crystal  space group  functional  result
CsBiGeS4  P21/c  r²SCAN+rVV10  avg. Bader charge (Cs) 0.84 e; avg. Bader charge (Bi) 1.42 e; avg. Bader charge (Ge) 1.41 e; avg. Bader charge (S) -0.92 e
Y8GeAs3Te3  R-3m  r²SCAN+rVV10  avg. Bader charge (Y) 1.61 e; avg. Bader charge (Ge) -2.12 e; avg. Bader charge (As) -2.05 e; avg. Bader charge (Te) -1.53 e
Y2Au3Zn  Fmmm  r²SCAN  avg. Bader charge (Y) 1.79 e; avg. Bader charge (Au) -1.17 e; avg. Bader charge (Zn) -0.05 e
ordered Cd0.5Zn0.5O  P-4m2  r²SCAN  avg. Bader charge (Cd) 1.19 e; avg. Bader charge (Zn) 1.28 e; avg. Bader charge (O) -1.23 e
C10H12N6O4S2  P-1  r²SCAN+rVV10  avg. Bader charge (C) 0.53 e; avg. Bader charge (H) 0.26 e; avg. Bader charge (O) -1.32 e; avg. Bader charge (N) -1.17 e; avg. Bader charge (S) 1.90 e
ScPaS4 (scandium protactinium sulfide)  C2/m  r²SCAN+rVV10  avg. Bader charge (Sc) 1.88 e; avg. Bader charge (Pa) 2.34 e; avg. Bader charge (S) -1.06 e
Pa4AmO10 (protactinium americium oxide)  R-3m  r²SCAN  avg. Bader charge (Pa) 2.78 e; avg. Bader charge (Am) 2.02 e; avg. Bader charge (O) -1.32 e
lithium metatantalate  Pnma  r²SCAN  avg. Bader charge (Li) 0.90 e; avg. Bader charge (Ta) 2.97 e; avg. Bader charge (O) -1.29 e
ScFeOs  Imma  r²SCAN  avg. Bader charge (Sc) 1.56 e; avg. Bader charge (Fe) -0.11 e; avg. Bader charge (Os) -1.45 e
soddyite (U2SiO8·2H2O)  -  r²SCAN  avg. Bader charge (U) 3.10 e; avg. Bader charge (H) 0.65 e; avg. Bader charge (Si) 3.31 e; avg. Bader charge (O) -1.21 e
CoH10As4O16  P-1  r²SCAN+U+rVV10  avg. Bader charge (Co) 1.50 e; avg. Bader charge (H) 0.66 e; avg. Bader charge (As) 2.85 e; avg. Bader charge (O) -1.22 e
Sr2ZnIn  Fm-3m  r²SCAN  avg. Bader charge (Sr) 1.27 e; avg. Bader charge (Zn) -0.98 e; avg. Bader charge (In) -1.55 e
Sc-Ru-Ga compound ScRu6Ga5  Cmmm  r²SCAN  avg. Bader charge (Sc) 1.52 e; avg. Bader charge (Ru) -0.62 e; avg. Bader charge (Ga) 0.44 e
Ta3SiC2  P63/mmc  r²SCAN  avg. Bader charge (Ta) 1.63 e; avg. Bader charge (Si) -0.94 e; avg. Bader charge (C) -1.97 e
Y-Rh-Pd compound Y6RhPd2  Immm  r²SCAN  avg. Bader charge (Y) 1.15 e; avg. Bader charge (Rh) -2.90 e; avg. Bader charge (Pd) -1.99 e
Sr-Ca-Pt-Ga compound SrCaPt2Ga4  Amm2  r²SCAN  avg. Bader charge (Sr) 1.37 e; avg. Bader charge (Ca) 1.41 e; avg. Bader charge (Pt) -1.57 e; avg. Bader charge (Ga) 0.09 e